First-principles data

Within r2SCAN meta-GGA, TiOsP (P-62m) is found to have a formation enthalpy of -0.91 eV/atom.